KLaMnTe3 [Cmcm] | HSE06 | calculated energy gap 2.25 eV
Fe2P-type Pd2Ge | HSE12s | calculated energy gap 0.00 eV